Within r2SCAN meta-GGA, nickel gallium germanide (Ni5Ga2Ge) (I4/mmm, No. 139) is found to have a plasma frequency of 3.91 eV, a √⟨v_F²⟩ of 4.04 ×10⁵ m/s, a ρλ of 13.9 ×10⁻¹⁶ Ω m², a min. plasma freq. of 3.83 eV, a largest principal plasma frequency of 4.09 eV and a ρλ along the most favorable axis of 13.8 ×10⁻¹⁶ Ω m².
the Mg-Zn-In compound Mg4ZnIn4 (I4/mmm, No. 139) was studied in r2SCAN meta-GGA, where its Im ε_inter at ħω = 0.5 eV equals 163, its Im ε_inter at ħω = 0.75 eV equals 112, its Im ε_inter at ħω = 1 eV equals 60, its Im ε_inter at ħω = 1.25 eV equals 45, its Im ε_inter at ħω = 1.5 eV equals 34 and its Im ε_inter at ħω = 2 eV equals 19.
The (100) surface of SrMg2Bi2 (C2/m) (9.8 Å film) was studied in DFT (PBEsol), where its computed bandgap equals 0.00 eV.
Within r2SCAN meta-GGA, Sn_Zn–In_Zn in zinc oxide is found to have a binding energy for (In_Zn–Sn_Zn)^3+ formed from In_Zn^+ + Sn_Zn^2+ (positive if bound) of -0.92 eV and a binding energy for (In_Zn–Sn_Zn)^2+ formed from In_Zn^+ + Sn_Zn^+ (positive if bound) of -0.50 eV.